Calculated properties

Formula; Functional; Remark; ε(0)
a-(In2O3)0.562(ZnO)0.344(WO3)0.094; r²SCAN; a learned potential made the glass; 16.492
a-Al0.76Y0.14Hf0.1O0.711N0.559; r²SCAN; a learned potential made the glass; 14.145
a-As24Te37Se39 (at.%); r²SCAN; a learned potential made the glass; 19.989
a-(HfO2)0.866(SiO2)0.103(La2O3)0.031; r²SCAN; a learned potential made the glass; 17.418
a-(HfO2)0.89(MgO)0.11; r²SCAN; a learned potential made the glass; 20.131
a-(SiO2)0.969(Al2O3)0.031; r²SCAN; a learned potential made the glass; 3.977
a-Si0.57Mg0.37B0.06O0.58N0.68; r²SCAN; a learned potential made the glass; 8.277
a-(Al2O3)0.528(B2O3)0.324(SiO2)0.148; r²SCAN; a learned potential made the glass; 6.569